Calculated properties

- TaTe$_{3}$ (Cmcm): optB86b-vdW magnetization M 0.00 μ_B/atom
- Sn$_{7}$GeO$_{16}$ (Immm): HSE06 magnetization M 0.00 μ_B/atom
- TiS$_{5}$ (Cmcm), two-dimensional (2D) nanosheet, 1L: PBEsol+DMFT maximum long-time d-shell magnetic moment in the paramagnetic phase 0.000 μB, largest equal-time local magnetic moment of any d shell 1.486 μB
- Sr$_{2}$CaPd$_{4}$As$_{3}$ (P$\bar{4}$m2): r2SCAN product of resistivity and electron mean free path along the least favourable axis 32.6 ×10⁻¹⁶ Ω m²
- VO$_{2}$(110) surface (Cmcm), 14.0 Å thick film: r2SCAN avg. NN distance r$_{NN}$ 1.736 Å, film thickness (nucleus to nucleus) 12.31 Å, shortest interatomic distance 1.656 Å
- L12 CrPt$_{3}$ (Pm$\bar{3}$m): r2SCAN magnetization M 0.74 μ_B/atom; vs experiment: saturation moment per atom = 0.545 μB (Cu3Au type, 0 K, ordered state)
- Zr$_{2}$InN$_{0.75}$C$_{0.25}$ (P6$_{3}$/mmc), random solid solution: r2SCAN atomic volume 17.7 Å³ per atom
- AlBNP (P3m1), uniaxial [1$\bar{1}$00] strain of -3%: PET-MAD-S 1.6 (machine-learned potential) atomic volume 11.2 Å³ per atom